r2SCAN run on Cu5As in Cmmm finished: reflectance at 450 nm = 53 %, reflectance at 550 nm = 54 %, reflectance at 633 nm = 60 %, reflectance at 650 nm = 62 %